Simulation summary

Compound & Space group & System & Theory & Result & lab value \\
\hline
Co2RhNi3Zn6 & Immm & - & SevenNet-l3i5 (machine-learned potential) & lowest optical-branch frequency at the BZ center (negative for an imaginary mode) 51.77 cm-1 & - \\
ordered Hf$_{0.5}$Ti$_{2.5}$C$_2$ & #156 & - & DFT-HSE06 & lowest optical-branch frequency at the BZ center (negative for an imaginary mode) -36.17 cm-1 & - \\
Mg$_2$B & #164 & - & DFT-HSE06 & lowest optical-branch frequency at the BZ center (negative for an imaginary mode) 79.20 cm-1 & - \\
Mg$_2$TiO$_4$ & #164 & using the Mg$_2$SiO$_4$ cell parameters & DFT-PBEsol & lowest optical-branch frequency at the BZ center (negative for an imaginary mode) 95.76 cm-1; one-third of the trace of the high-frequency dielectric tensor 3.516; polarization-averaged long-wavelength refractive index 1.875; extraordinary minus ordinary refractive index 0.060 & unstrained Mg2TiO4 (cubic, Fd-3m): refractive index 1.959 (at 589 nm) \\
Ag$_2$AlF$_5$ & #71 & - & DFT-PBEsol & lowest optical-branch frequency at the BZ center (negative for an imaginary mode) 75.10 cm-1 & - \\
ordered In$_{0.6}$Ga$_{0.4}$N & #44 & - & PET-MAD-S 1.6 (machine-learned potential) & lowest optical-branch frequency at the BZ center (negative for an imaginary mode) 83.16 cm-1; mean phonon thermal conductivity κ$_{ph}$ at a temperature of 300 K 57.46 W/(m·K); Tr(κ$_L$)/3 at room temperature with zero isotopic mass variance 59.49 W/(m·K) & - \\
Li$_3$Tl & #225 & under biaxial strain of -0.5% in the (111) plane & PET-OMAD-S (machine-learned potential) & lowest optical-branch frequency at the BZ center (negative for an imaginary mode) 185.3 cm-1 & - \\
alpha-SnS & #62 & under biaxial strain of -3% in the (001) plane & DFT-HSE06 & lowest optical-branch frequency at the BZ center (negative for an imaginary mode) 43.05 cm-1 & - \\